Rb₂MnBr₃Cl (Ama2, No. 40)
functional: r2SCAN+U+rVV10
Curie–Weiss θ: -0.74 K

Hf₂PdCu₃ (P4mm, No. 99)
functional: r²SCAN
Curie–Weiss θ: 51 K

thallium cobalt trichloride (P6₃/mmc, No. 194)
functional: r2SCAN+U
Curie–Weiss θ: -44 K

VRhPd (I4mm, No. 107)
functional: r²SCAN
remark: With all its spins parallel, the crystal lies 13 meV per spin above this order in r2SCAN, which is far less than in the model. So its spins don't follow the model, and none of these values can be relied on
Curie–Weiss θ: -52 K

lanthanum nickel manganite (Fm3̄m, No. 225)
functional: r²SCAN
Curie–Weiss θ: 507 K
total magnon bandwidth W_mag: 323 meV
experiment: La2NiMnO6 (double perovskite): Curie-Weiss temperature 274 K (ceramic, Curie-Weiss fit)

V5Au (Cmmm)
functional: r²SCAN
Curie–Weiss θ: -729 K

Cu2MnGeTe2S2 (C2)
functional: r²SCAN
Curie–Weiss θ: -66 K

Hg₂MnF₈ (C2/m, No. 12)
functional: r2SCAN+U
Curie–Weiss θ: 4.0 K

SrCr₂(SeO₃)₄ (P2/m, No. 10)
functional: r2SCAN+U
Curie–Weiss θ: -22 K

Ba₃CuRu₂O₉ (C2/m, No. 12)
functional: r²SCAN
Curie–Weiss θ: -405 K

NiS2O6 (R3)
functional: r2SCAN+U+rVV10
Curie–Weiss θ: -15 K

TlMoH₂Cl₈ (P1̄, No. 2)
functional: r2SCAN+U+rVV10
Curie–Weiss θ: 9.7 K

iron phosphate (P1̄, No. 2)
functional: r2SCAN+U
Curie–Weiss θ: -111 K
experiment: FePO4 (trigonal, P3121): Curie-Weiss temperature -60 K

KCrTeO₆ (P312, No. 149)
functional: r²SCAN
Curie–Weiss θ: -14 K

V₆CoAu (Pm3̄, No. 200)
functional: r²SCAN
Curie–Weiss θ: -92 K

SrAg(SO₄)₂ (P1̄, No. 2)
functional: r²SCAN
Curie–Weiss θ: -25 K

Li₄Mn₃Sn(PO₄)₄ (Pm, No. 6)
functional: r2SCAN+U
Curie–Weiss θ: -36 K

CuN₄S₄Cl₂ (Pnma, No. 62)
functional: r2SCAN+rVV10
Curie–Weiss θ: 3.1 K

CaFe4O6 (Cmcm)
functional: r²SCAN
Curie–Weiss θ: -340 K

GdY₂N₃ (P3̄m1, No. 164)
functional: r²SCAN
Curie–Weiss θ: 32 K

Ta₂VO₆ (P4₂/mnm, No. 136)
functional: r2SCAN+U
Curie–Weiss θ: -42 K

CoSO₄·4H₂O (P2₁/c, No. 14)
functional: r2SCAN+U+rVV10
Curie–Weiss θ: -0.67 K

Sr₂BiFeO₆ (Fm3̄m, No. 225)
functional: r²SCAN
Curie–Weiss θ: -637 K

Ag3RuCl8 (R-3m)
functional: r²SCAN
Curie–Weiss θ: -235 K

Rb₂MoF₇ (Pmn2₁, No. 31)
functional: r2SCAN+U
Curie–Weiss θ: -0.15 K

La₃N₂Se (Cmcm, No. 63)
functional: r²SCAN
Curie–Weiss θ: 102 K

NaZr2TiF11 (C2/m)
functional: r2SCAN+U
Curie–Weiss θ: -0.046 K